Calculated properties

barium indium tin arsenide Ba₂In₂Sn₂As (space group C2/m, #12) by r2SCAN meta-GGA => bulk modulus 29 GPa
rubidium indium telluride RbInTe₂ (space group I4/mcm, #140), hole-type charge carriers by HSE06+SOC => Seebeck coefficient at 300 K (doping 1e+18 per cm³) 489 μV/K, Seebeck coefficient at 300 K (doping 1e+19 per cm³) 300 μV/K, Seebeck coefficient at 300 K (doping 1e+20 per cm³) 153 μV/K, Seebeck coefficient at 300 K (doping 1e+21 per cm³) 51 μV/K
CaMg14Bi (space group Amm2) by r2SCAN meta-GGA => field gradient Vzz (Ca) 0.67 ×10²¹ V/m², field gradient's asymmetry (Ca) 0.49, quadrupole coupling size (Ca) 0.659 MHz, highest NQR line (Ca) 0.138 MHz, field gradient Vzz (Bi) -45.3 ×10²¹ V/m², field gradient's asymmetry (Bi) 0.69
potassium silver oxide K₃Ag₂O₄ (space group Cmcm, #63) by r2SCAN meta-GGA => calculated band gap 0.8 eV